{"formula": "ScTiMo4", "sg": "F-43m, #216", "case": "on the lattice of ScHfMo4", "xc": "vdW-DF", "average DOS within approximately ±0.2 eV of the Fermi level [states/eV per atom]": 0.841}
{"formula": "Hf3B4", "sg": "Immm, #71", "case": "at 5 GPa", "xc": "r2SCAN+SOC", "average DOS within approximately ±0.2 eV of the Fermi level [states/eV per atom]": 0.312}
{"formula": "bismuth (Bi)", "sg": "Pnma, #62", "xc": "r2SCAN", "average DOS within approximately ±0.2 eV of the Fermi level [states/eV per atom]": 0.427, "average electron speed at the Fermi level [10⁵ m/s]": 6.259}
{"formula": "1T-niobium disulfide", "case": "at 1 GPa", "xc": "PBEsol", "average DOS within approximately ±0.2 eV of the Fermi level [states/eV per atom]": 0.599, "average electron speed at the Fermi level [10⁵ m/s]": 4.491}
{"formula": "TiWSi(100)", "sg": "Pnma, #62", "case": "10.0 Å film", "xc": "r2SCAN+SOC", "average DOS within approximately ±0.2 eV of the Fermi level [states/eV per atom]": 0.662}
{"formula": "Zr6AuBi2", "sg": "P-62m", "xc": "WC", "average DOS within approximately ±0.2 eV of the Fermi level [states/eV per atom]": 0.698}
{"formula": "EuPtGe3", "sg": "I4mm, #107", "xc": "r2SCAN", "average DOS within approximately ±0.2 eV of the Fermi level [states/eV per atom]": 0.569, "DOS spin polarization near E_F [%]": 46.45, "maximum local spin moment [μ_B]": 6.469}
{"formula": "CeZn2Al2", "sg": "I4/mmm, #139", "xc": "v2-sregTM", "average DOS within approximately ±0.2 eV of the Fermi level [states/eV per atom]": 1.223, "DOS spin polarization near E_F [%]": 74.81, "maximum local spin moment [μ_B]": 0.768}
{"formula": "Zn2Si", "sg": "Fm-3m, #225", "xc": "HSE06", "average DOS within approximately ±0.2 eV of the Fermi level [states/eV per atom]": 0.167, "average electron speed at the Fermi level [10⁵ m/s]": 10.47, "Voigt–Reuss–Hill shear modulus [GPa]": 33.91, "aggregate Young's modulus Y (VRH) [GPa]": 88.57, "C11 [GPa]": 108.7, "C12 [GPa]": 59.77}
{"formula": "LaCoSb2", "sg": "P4/nmm", "case": "(100) surface, 10.9 Å film", "xc": "r2SCAN+rVV10", "average DOS within approximately ±0.2 eV of the Fermi level [states/eV per atom]": 0.555, "DOS spin polarization near E_F [%]": -30.78, "maximum local spin moment [μ_B]": 1.521}
{"formula": "ScPt2In", "sg": "P4/mmm", "case": "(110) surface, 7.3 Å film", "xc": "HSE06", "average DOS within approximately ±0.2 eV of the Fermi level [states/eV per atom]": 0.287}
{"formula": "La2Mn2O3S2", "sg": "I4/mmm, #139", "case": "on the lattice of La2Fe2O3S2", "xc": "WC", "average DOS within approximately ±0.2 eV of the Fermi level [states/eV per atom]": 0.357, "DOS spin polarization near E_F [%]": 11.94, "maximum local spin moment [μ_B]": 4.082}